Calculated properties

r2SCAN gives Y2PdZn3 (Pmm2) a number of electrons in occupied 4d states per Y atom of 2.4, an Y 4d-band center vs. EF (occupied states) of -2.07 eV, a number of electrons in occupied 4d states per Pd atom of 9.4, a Pd 4d-band center vs. EF (occupied states) of -3.29 eV, a number of electrons in occupied 3d states per Zn atom of 9.9 and a Zn 3d-band center vs. EF (occupied states) of -7.30 eV. r²SCAN+U predicts that MgTi11O20 (Pm) has a mean atomic volume of 11.7 Å³/atom. r²SCAN+rVV10 predicts that a film of hexagonal BaAgP(101̄0) on stannite Cu₂CdGeTe₄(001) has a W_sep of 0.79 J/m^2, a closest atomic contact across the interface of 2.27 Å and an interfacial dipole energy of -1.14 eV. HSE06 predicts that CdHfO3 (R-3) has a calculated lowest direct bandgap of 4.76 eV. PET-OMAD-S (machine-learned potential) gives B2 nickel monoaluminide (#221) (shear strain of +6.75% between the [001] and [110] directions) a softest optical mode frequency at q = 0 (negative if unstable) of 253.7 cm^-1. r2SCAN predicts that BaAg2SiTe3S (Cm) has a powder SHG coefficient of 25.3 pm/V, a max. d_SHG (all polarizations parallel) of 57.0 pm/V and a Miller's rule coefficient Δ of 0.090 pm/V. HSE12s predicts that a freestanding sheet of ordered PtS₀.₇₅Se₁.₂₅ (#6) (2 layers thick) has a calculated bandgap energy of 1.18 eV. r²SCAN with HSE06 band edges gives F(Se) in ZnRh₂Se₄ (#227) (remark: further charges may be stable) an unpaired-electron count n_unp at a net charge of +1 of 0.00 and an unpaired-electron count n_unp at a net charge of 0 of 1. HSE06 gives Rb₆AlAs₃ (#11) a calculated lowest direct bandgap of 1.05 eV and a calculated band gap including spin-orbit coupling of 0.91 eV. r2SCAN gives V₂MoO₈ (#35) a powder SHG coefficient of 21.4 pm/V, a max. d_SHG (all polarizations parallel) of 25.6 pm/V and a Miller's rule coefficient Δ of 0.187 pm/V. r2SCAN gives the (110) surface of CsOH·2H2O (Pca21) (ending in 2 H (out of OH2) over O2H2 (out of O2H4), half a plane of H, 2 H (out of O2H4), O (out of OH2) and OH) a surface energy γ of 0.25 J/m^2. r2SCAN predicts that ζ-CoZn₁₃ has a L* of 86, a CIE 1976 a* coordinate of 0.00, a b* value of -2 and a CIELAB chroma C* of 2. r²SCAN+rVV10 predicts that indium tin tungsten oxide glass (Sn/(In+Sn+W) = 0.4, W/(In+Sn+W) = 0.11) (remark: a learned potential made the glass) has a density ρ of 6.788 g/cm3, an elastic modulus (E) of 97.7 GPa, a mean coordination of the cations of 5.73, a bond length averaged over all bonds of 2.088 Å and a formation energy E_f of -1.83 eV/atom. r2SCAN gives GaTaO4 (C2/m) a main component Vzz of the EFG tensor at Ga of 3.69 ×10²¹ V/m², a quadrupole asymmetry parameter for gallium of 0.23, a magnitude of the Ga quadrupole coupling constant of 15.3 MHz, a highest Ga NQR frequency of 7.69 MHz, a main component Vzz of the EFG tensor at Ta of 18.8 ×10²¹ V/m² and a quadrupole asymmetry parameter for tantalum of 0.89. r2SCAN gives NdMg₁₂ (#139) a closest Mg–Mg contact distance of 2.94 Å and a Nd–Mg nearest-neighbor distance of 3.61 Å. r²SCAN+rVV10 predicts that Si₀.₃₂₄C₀.₆₇₆:H glass (32 at.% H, 2.333 g/cc) (remark: a learned potential made the glass; this method failed its lab check; its conductivities tend to be low) has a vibrational thermal conductivity at 100 K in the Allen–Feldman model of 0.366 W/mK, a vibrational thermal conductivity at 150 K in the Allen–Feldman model of 0.567 W/mK, a vibrational thermal conductivity at 200 K in the Allen–Feldman model of 0.716 W/mK, a vibrational thermal conductivity at 250 K in the Allen–Feldman model of 0.825 W/mK, a vibrational thermal conductivity at 400 K in the Allen–Feldman model of 1.01 W/mK and a vibrational thermal conductivity at 500 K in the Allen–Feldman model of 1.07 W/mK.